{"compound": "Cd3SSeTe", "space_group": "P3m1", "method": "Stillinger-Weber (force field)", "unit cell volume [Å³]": 171.8, "number of atoms in the cell": 6, "volume per atom [Å³]": 28.63}
{"compound": "ZrSiC2", "space_group": "Pmc2_1, #26", "method": "PBE", "unit cell volume (Z = 2) [Å³]": 104.4}
{"compound": "chalcopyrite CdSnP2", "space_group": "I-42d", "method": "HSE06+D3", "unit cell volume [Å³]": 391.8, "number of formula units Z": 4}
{"compound": "CdZn3S2Se2", "space_group": "Pmm2", "method": "PBEsol", "unit cell volume [Å³]": 176.3, "number of formula units Z": 1}